DFT results

crystal	space group	method	result
CaF6SnZn	No. 149	r2SCAN	powder SHG coefficient 0.21 pm/V; maximum second-order NLO coefficient d for co-polarized fundamental and SH waves 0.31 pm/V; Miller's ratio 0.045 pm/V
Zr2NiRuBi2	I-42d	r2SCAN	powder SHG coefficient 140 pm/V; maximum second-order NLO coefficient d for co-polarized fundamental and SH waves 191 pm/V; Miller's ratio 0.022 pm/V
AsInS4	No. 82	r2SCAN	powder SHG coefficient 31.9 pm/V; maximum second-order NLO coefficient d for co-polarized fundamental and SH waves 43.6 pm/V; Miller's ratio 0.347 pm/V
CaO8Zn7	No. 156	r2SCAN	powder SHG coefficient 7.25 pm/V; maximum second-order NLO coefficient d for co-polarized fundamental and SH waves 16.7 pm/V; Miller's ratio 0.231 pm/V
ZnBeSe2	I-42d	r2SCAN	powder SHG coefficient 9.29 pm/V; maximum second-order NLO coefficient d for co-polarized fundamental and SH waves 12.7 pm/V; Miller's ratio 0.074 pm/V
B3H16Li3N2	No. 4	r2SCAN	powder SHG coefficient 0.12 pm/V; maximum second-order NLO coefficient d for co-polarized fundamental and SH waves 0.20 pm/V; Miller's ratio 0.042 pm/V
O12P3TaTi	No. 161	r2SCAN	powder SHG coefficient 0.81 pm/V; maximum second-order NLO coefficient d for co-polarized fundamental and SH waves 1.19 pm/V; Miller's ratio 0.064 pm/V
ordered Hf0.5Ti0.5O2	No. 109	r2SCAN	powder SHG coefficient 1.11 pm/V; maximum second-order NLO coefficient d for co-polarized fundamental and SH waves 2.72 pm/V; Miller's ratio 0.012 pm/V
As3Ga5S3	No. 25	r2SCAN	powder SHG coefficient 32.6 pm/V; maximum second-order NLO coefficient d for co-polarized fundamental and SH waves 46.1 pm/V; Miller's ratio 0.099 pm/V
ordered In0.25Al0.75As	No. 215	r2SCAN	powder SHG coefficient 33.8 pm/V; maximum second-order NLO coefficient d for co-polarized fundamental and SH waves 46.2 pm/V; refr. index 2.998; Miller's ratio 0.066 pm/V
Ge2O7Sr2Zn	No. 113	r2SCAN	powder SHG coefficient 0.07 pm/V; maximum second-order NLO coefficient d for co-polarized fundamental and SH waves 0.09 pm/V; Miller's ratio 0.008 pm/V
As3LaO9	No. 20	r2SCAN	powder SHG coefficient 0.55 pm/V; maximum second-order NLO coefficient d for co-polarized fundamental and SH waves 0.75 pm/V; Miller's ratio 0.068 pm/V
BO9Pr3W	No. 173	r2SCAN	powder SHG coefficient 0.61 pm/V; maximum second-order NLO coefficient d for co-polarized fundamental and SH waves 1.44 pm/V; Miller's ratio 0.019 pm/V
cubic Hf3N4	No. 220	r2SCAN	powder SHG coefficient 4.66 pm/V; maximum second-order NLO coefficient d for co-polarized fundamental and SH waves 6.37 pm/V; refr. index 3.177; Miller's ratio 0.006 pm/V
Bi6Ca4O13	No. 38	r2SCAN	powder SHG coefficient 2.90 pm/V; maximum second-order NLO coefficient d for co-polarized fundamental and SH waves 5.18 pm/V; Miller's ratio 0.046 pm/V
ordered CdTe0.75Se0.25	No. 25	r2SCAN	powder SHG coefficient 50.9 pm/V; maximum second-order NLO coefficient d for co-polarized fundamental and SH waves 70.8 pm/V; Miller's ratio 0.201 pm/V